Simulation summary

crystal & space group & functional & remark & ΔH$_{f}$ [eV per atom] & experimental value \\
\hline
Hg$_{2}$SnGeSb$_{4}$ & I$\bar{4}$ & DFT-PBEsol & - & 0.07 & - \\
La$_{6}$P$_{2}$SeS$_{3}$ & C2/m & r²SCAN+rVV10 & - & -2.26 & - \\
In2Ga2AlSb5 & R3m & rev-vdW-DF2 & - & -0.09 & - \\
In$_{6}$Te$_{2}$S & C2/m & DFT-r2SCAN & - & -0.30 & - \\
Na4Mn3USe8 & R-3m & DFT-r2SCAN & - & -1.20 & - \\
N-niobium pentoxide & C2/m & DFT-HSE06 & - & -2.75 & Nb2O5 (phase not stated): formation enthalpy = -454 kcal/mol, or -2.81 eV/atom (298 K) \\
CoAlW2O8 & P-1 & r²SCAN+U & - & -2.26 & - \\
C4Cl6 & C2/m & rVV10 & - & 0.02 & - \\
TeS$_{7}$ & P2$_{1}$/c & r²SCAN+rVV10 & - & 0.03 & - \\
LaMnZn$_{11}$ & C2/m & DFT-r2SCAN & - & -0.21 & - \\
PbGeTe6 & P4/mmm & DFT-PBEsol & - & -0.05 & - \\
ScZr$_{2}$Zn$_{3}$ & P4/mmm & vdW-DF & doubtful: it includes the strain energy of another functional's geometry & -0.29 & - \\